Compound & Symmetry & Functional & Remark & Result \\
\hline
rock-salt TiC & Fm-3m & MACE-MPA-0 (machine-learned potential) & - & unit cell volume (8 atoms) 81.32 Å³ \\
BaMgAg2Nb2O8 & P-3 & MACE-MPA-0 (machine-learned potential) & - & volume of the conventional unit cell (14 atoms) 214.5 Å³ \\
Fr2PdTe2 & Immm & r2SCAN+rVV10 & - & unit-cell volume (10 atoms) 392.0 Å³ \\
SnPbAl4O8 & Pm & r2SCAN meta-GGA & - & volume of the unit cell 198.4 Å³; number of atoms in the cell 14 \\
Zr4InC2S & P-6m2 & DFT (PBEsol) & - & conventional cell volume (8 atoms) 131.8 Å³ \\
Pt2Si & P4/nmm & DFT (PBEsol) & - & unit-cell volume 88.84 Å³; number of atoms in the cell 6; volume per atom 14.81 Å³ \\
Hf3ZrSb2 & C2/m & HSE06 hybrid DFT & - & unit cell volume 264.2 Å³; number of formula units Z 2 \\
Cu3ScO3 & P2/c & r2SCAN meta-GGA & - & cell volume V 691.0 Å³; number of formula units Z 8 \\
VGa2 & P6/mmm & PET-OMat-S (machine-learned potential) & - & unit-cell volume 44.76 Å³; number of formula units Z 1; volume per atom 14.92 Å³ \\
BaPd8P4 & I4/m & r2SCAN meta-GGA & - & unit-cell volume (26 atoms) 450.6 Å³ \\
K2PbO2 & Immm & AM05 & - & conventional cell volume 231.3 Å³; number of atoms in the cell 10 \\
TiHfO4 & I4_1/a & DFT (PBEsol) & - & volume of the conventional unit cell (24 atoms) 250.3 Å³ \\
CoNi4Zn2Ga2Ge2 & Immm & r2SCAN meta-GGA & - & unit-cell volume (22 atoms) 276.1 Å³ \\
Y3NpH8 & Pm-3m & DFT-LDA & not the ground state & volume of the unit cell (Z = 1) 134.3 Å³ \\
NiO & P4/nmm & DFT-LDA & - & cell volume (4 atoms) 38.61 Å³ \\
LiInF2 & P4/mmm & SevenNet-0 (machine-learned potential) & - & conventional cell volume 73.32 Å³; number of atoms in the cell 4 \\